Calculated properties

hexagonal Sr3BO3P in P6_3/mmc, hole-type charge carriers by r2SCAN with spin–orbit coupling -> Seebeck coefficient S at T = 300 K and doping concentration 1e+18 cm⁻³ 694 μV/K, Seebeck coefficient S at T = 300 K and doping concentration 1e+19 cm⁻³ 496 μV/K, Seebeck coefficient S at T = 300 K and doping concentration 1e+20 cm⁻³ 296 μV/K, Seebeck coefficient S at T = 300 K and doping concentration 1e+21 cm⁻³ 97 μV/K
orthorhombic Tl2P2S6 in Immm, hole-type charge carriers by HSE06 with spin–orbit coupling -> Seebeck coefficient S at T = 300 K and doping concentration 1e+18 cm⁻³ 700 μV/K, Seebeck coefficient S at T = 300 K and doping concentration 1e+19 cm⁻³ 502 μV/K, Seebeck coefficient S at T = 300 K and doping concentration 1e+20 cm⁻³ 304 μV/K, Seebeck coefficient S at T = 300 K and doping concentration 1e+21 cm⁻³ 114 μV/K
monoclinic AsTeSe3 in P2_1/m, CB electrons by r2SCAN with spin–orbit coupling (remark: The undoped crystal's own electrons and holes change the coefficient by 10 μV/K or more up to 10²¹ per cm³ at 300 K, up to 10²¹ at 600 K and up to 10²¹ at 900 K, and the second set's often at heavier doping and lower temperature too. Those values, of which some even have their sign reversed, hang on the overlap, and on giving electrons and holes the same relaxation time. r2SCAN can close a real gap. HSE06 gives these bands no gap) -> Seebeck coefficient S at T = 300 K and doping concentration 1e+18 cm⁻³ 1 μV/K, Seebeck coefficient S at T = 300 K and doping concentration 1e+19 cm⁻³ 1 μV/K, Seebeck coefficient S at T = 300 K and doping concentration 1e+20 cm⁻³ 2 μV/K, Seebeck coefficient S at T = 300 K and doping concentration 1e+21 cm⁻³ -1 μV/K
orthorhombic BiSbO3 in Pnnm, CB electrons by r2SCAN with spin–orbit coupling -> Seebeck coefficient S at T = 300 K and doping concentration 1e+18 cm⁻³ -545 μV/K, Seebeck coefficient S at T = 300 K and doping concentration 1e+19 cm⁻³ -348 μV/K, Seebeck coefficient S at T = 300 K and doping concentration 1e+20 cm⁻³ -162 μV/K, Seebeck coefficient S at T = 300 K and doping concentration 1e+21 cm⁻³ -42 μV/K
trigonal V2Mg4O9 in P-3c1, CB electrons by HSE06 with spin–orbit coupling (remark: The electrons are so heavy that they may hop rather than move in bands, which the calculation assumes) -> Seebeck coefficient S at T = 300 K and doping concentration 1e+18 cm⁻³ -766 μV/K, Seebeck coefficient S at T = 300 K and doping concentration 1e+19 cm⁻³ -568 μV/K, Seebeck coefficient S at T = 300 K and doping concentration 1e+20 cm⁻³ -370 μV/K, Seebeck coefficient S at T = 300 K and doping concentration 1e+21 cm⁻³ -176 μV/K
rhombohedral ScKS2 in R-3m, hole-type charge carriers by r2SCAN with spin–orbit coupling -> Seebeck coefficient S at T = 300 K and doping concentration 1e+18 cm⁻³ 519 μV/K, Seebeck coefficient S at T = 300 K and doping concentration 1e+19 cm⁻³ 327 μV/K, Seebeck coefficient S at T = 300 K and doping concentration 1e+20 cm⁻³ 168 μV/K, Seebeck coefficient S at T = 300 K and doping concentration 1e+21 cm⁻³ 44 μV/K
Al2SiO4F2 in Pnma, electrons by HSE06 with spin–orbit coupling -> Seebeck coefficient S at T = 300 K and doping concentration 1e+18 cm⁻³ -391 μV/K, Seebeck coefficient S at T = 300 K and doping concentration 1e+19 cm⁻³ -201 μV/K, Seebeck coefficient S at T = 300 K and doping concentration 1e+20 cm⁻³ -62 μV/K
triclinic BaBiO5As in P-1, hole-type charge carriers by r2SCAN with spin–orbit coupling -> Seebeck coefficient S at T = 300 K and doping concentration 1e+18 cm⁻³ 639 μV/K, Seebeck coefficient S at T = 300 K and doping concentration 1e+19 cm⁻³ 442 μV/K, Seebeck coefficient S at T = 300 K and doping concentration 1e+20 cm⁻³ 249 μV/K, Seebeck coefficient S at T = 300 K and doping concentration 1e+21 cm⁻³ 92 μV/K